Simulation summary

GaAlN2 (Pna21), temperature: 300 / Boltzmann equation in r2SCAN+rVV10 / mean lattice thermal conductivity in r2SCAN with dispersion forces at 300 K: 113.27 W/(m K) / lattice thermal conductivity in its worst direction at 300 K by the Boltzmann equation in r2SCAN: 110.28 W/(m K) / ratio of the best direction's lattice thermal conductivity to the worst's at 300 K by the Boltzmann equation in r2SCAN: 1.04 / mean width of the phonons, as a share of their frequency, at 300 K by the Boltzmann equation in r2SCAN: 0.31 % / share of the lattice thermal conductivity that is tunnelling between modes at 300 K by the Boltzmann equation in r2SCAN: 0.12 %